According to r²SCAN+rVV10, FeAuNi2 (space group Pmma) (remark: another spin order may be lower) has a magnetic moment of 4.71 μB/formula unit.
At the r²SCAN level, FePdO2 (space group #166) (remark: doubtful: the cell may not be fully relaxed; other calculations of this phase find no net moment) shows a magnetic moment of 4.42 μB/formula unit.
At the PBEsol level, L12 GaNi3 shows a magnetic moment of 0.75 μB/formula unit.
At the r²SCAN level, Al4Ag7Ni3Co2Ge2 (space group #123) (remark: the magnetic order is undecided) shows a magnetic moment of 1.66 μB/formula unit.
At the r²SCAN-L level, AgRu (space group #156) shows a magnetic moment of 0.34 μB/formula unit.
At the r²SCAN level, Ir3Zr2Y (space group #123) shows a magnetic moment of 0.00 μB/formula unit.
At the r²SCAN+rVV10 level, Hg2SrSe2S (space group #36) shows a magnetic moment of 0.00 μB/formula unit.
According to r²SCAN, AlPd3NiSi3 (space group #146) has a magnetic moment of 0.00 μB/formula unit.
At the r²SCAN+rVV10 level, Sn4In8Zn3MoSb15Se (space group #8) (remark: the magnetic order is undecided) shows a magnetic moment of 3.00 μB/formula unit.
At the HSE06 level, Cs5GeAs3 (space group #62) shows a magnetic moment of 0.00 μB/formula unit.
At the r²SCAN level, ReAuO4 (space group #63) shows a magnetic moment of 0.00 μB/formula unit.
According to PBE, FeVLiSi (space group #216) has a magnetic moment of 0.00 μB/formula unit.
According to r²SCAN+rVV10, Th2GeSe (space group #141) has a magnetic moment of 0.00 μB/formula unit.
At the PBEsol level, L10 NiFe (space group P4/mmm) shows a magnetic moment of 3.15 μB/formula unit.
At the r²SCAN level, Sr2NCl (space group #166) shows a magnetic moment of 0.00 μB/formula unit.
According to LDA (VWN), Cu3Pt2Co (space group #47) (remark: another spin order may be lower) has a magnetic moment of 2.31 μB/formula unit.